Computed values

| compound | space group | theory | result |
|---|---|---|---|
| RbCrUO6(NO3) | P21/c, monoclinic | r²SCAN + SOC | energy separation of the spin-split valence bands 0.00 meV; spin-splitting parameter α of the valence band 0.00 eV Å; energy separation of the spin-split conduction bands 0.00 meV; conduction band spin splitting parameter αc 0.00 eV Å |
| K2ThGeTe4 | P2/m | r²SCAN + SOC | energy separation of the spin-split valence bands 0.00 meV; spin-splitting parameter α of the valence band 0.00 eV Å; energy separation of the spin-split conduction bands 0.00 meV; conduction band spin splitting parameter αc 0.00 eV Å |
| K2SbO2(PO4) | Pnma, orthorhombic | r²SCAN + SOC | energy separation of the spin-split valence bands 0.00 meV; spin-splitting parameter α of the valence band 0.00 eV Å; energy separation of the spin-split conduction bands 0.00 meV; conduction band spin splitting parameter αc 0.00 eV Å |
| ZrSnCl6 | P-31c | r²SCAN + SOC | energy separation of the spin-split valence bands 0.00 meV; spin-splitting parameter α of the valence band 0.00 eV Å; energy separation of the spin-split conduction bands 0.00 meV; conduction band spin splitting parameter αc 0.00 eV Å |
| CsLaMgI6 | P312, trigonal | r²SCAN + SOC | energy separation of the spin-split valence bands 10 meV; spin-splitting parameter α of the valence band 0.08 eV Å; energy separation of the spin-split conduction bands 1 meV |
| Rb3MgCl5 | I4/mcm | r²SCAN + SOC | energy separation of the spin-split valence bands 0.00 meV; spin-splitting parameter α of the valence band 0.00 eV Å; energy separation of the spin-split conduction bands 0.00 meV; conduction band spin splitting parameter αc 0.00 eV Å |
| RbNa2ScBr6 | R3 | r²SCAN + SOC | energy separation of the spin-split valence bands 0.00 meV; energy separation of the spin-split conduction bands 3 meV |
| RbIrSe2 | P-3m1, trigonal | r²SCAN + SOC | energy separation of the spin-split valence bands 0.00 meV; spin-splitting parameter α of the valence band 0.00 eV Å; energy separation of the spin-split conduction bands 0.00 meV; conduction band spin splitting parameter αc 0.00 eV Å |